DFT results

## a-As20Sb40Te40
r²SCAN+rVV10 results
remark: a learned potential made the glass
material density: 5.83 g/cc

## Au contact on InAs(001)
r²SCAN with HSE06 band edges results
remark: this method failed a lab check: a barrier's change between two contacts on one III–V crystal; this method failed a lab check: a barrier's change between two nitrides or other such compounds on Si or Ge
Schottky barrier to the valence band: 0.627 eV
experimental value: Au on InAs: Schottky barrier for holes 0.47 eV (interface Fermi level relative to valence-band maximum)

## PrBS3 in #33, at 300 kelvin
r2SCAN results
Λ_median of heat-carrying phonons: 31 nm
median group speed of heat-conducting phonon modes: 2.6 km s⁻¹
median relaxation time τ of the heat carriers: 10 ps

## Nb3CrBa4O12 in #229
r²SCAN+U results
elastic stiffness C11: 306 GPa
elastic stiffness C12: 111 GPa
elastic stiffness C44: 100 GPa